Computed values

Within r2SCAN's bands fitted to HSE06's (with spin-orbit coupling), pyrite-type CdSe2 [#205] (temperature: 600, bands: hse06, doping: 19) is found to have a band gap of the bands used, in HSE06 with spin-orbit coupling, negative for an overlap of 1.47 eV. Within r2SCAN+rVV10, LuNiCuZn [R3m] is found to have a calculated band gap of 0.00 eV. Zr4IrCu3 [R-3m] was studied in DFT (r2SCAN), where its wavelength (dip in reflectance) equals 400 nm and its reflectance (dip in reflectance) equals 35 %. Within r2SCAN+rVV10, AgSbP2S6 [P-1] is found to have a hole density of states mass of 3.2 m_e, an effective density of valence states at 300 K of 1.5e+20 per cm³ and a distance to the next valence band of 0.34 eV. Within hybrid DFT (HSE06), La2YScBi4 [P2/m] is found to have a calculated band gap of 0.00 eV. Within TM, SrAuBi [#187] (remark: doubtful: it includes the strain energy of another functional's geometry) is found to have a formation energy of -0.62 eV/atom. amorphous Al49Si34La17 oxynitride with 8% N was studied in r2SCAN+rVV10 (remark: a learned potential made the glass), where its electronic dielectric constant equals 2.99 and its static dielectric constant equals 10.1. Cu6TaVTe8 [#115] was studied in DFT-PBEsol, where its hole mass (harmonic mean over directions) equals 0.378 m_e, its shear modulus (Hill average) equals 22.41 GPa, its Young's modulus (Hill average) equals 55.68 GPa, its elastic constant C11 equals 66.26 GPa and its elastic constant C12 equals 21.12 GPa. Within DFT (r2SCAN), Pd9Si2 [#62] is found to have a states at the Fermi level per eV per atom of its element (Pd 4d) of 0.33 and a states at the Fermi level per eV per atom of its element (Si 3p) of 0.31. Within WC, CrP [I41md] (on the lattice of VP) is found to have a net magnetic moment of 0.29 μB/atom. La2BiAsO6 [Cmc21] was studied in r2SCAN with spin–orbit coupling, where its valence spin splitting equals 9 meV, its valence spin splitting coefficient α equals 0.08 eV Å, its conduction spin splitting equals 0.00 meV and its conduction spin splitting coefficient α equals 0.09 eV Å. Within DFT (r2SCAN), La3Ag4In4 [#71] is found to have a net magnetic moment of 0.09 μB/atom. Within DFT (r2SCAN), ZrFeSn [P-62m] is found to have a net magnetic moment of 0.00 μB/atom. Within SOGGA, Sr on the Rb site in RbNaMg2P2 [#99] (1 in every 8 substituted) (remark: doubtful) is found to have a net spin moment of the cell of 0.494 μB and a largest spin moment on one atom of 0.015 μB. Within DFT (r2SCAN), V6Cr5Ga [Immm] is found to have a magnetisation of 0.041 T and a spin polarisation at Fermi level of -38 %. Within hybrid DFT (HSE06), fluorine in an interstitial site at the interface of a NiSi2(111) film on Si(111) with type-A orientation (sheet concentration of 1.95×10¹⁴ atoms/cm²) (remark: another sort of site lies lower; a nearly equal site gives another shift; this method puts another site lower; a lone dopant may differ; an idealized interface; the same calculation in r2SCAN failed its lab check) is found to have an electron barrier of 0.72 eV and a hole barrier of 0.43 eV.